Simulation summary

We ran DFT (PBEsol) on B20 FeSi (+3% biaxial strain parallel to (001), zero out-of-plane strain) and found that its energy relative to the unstrained structure is 30.61 meV atom⁻¹ and its mean in-plane stress σ∥ (positive = tensile) is 14.26 GPa.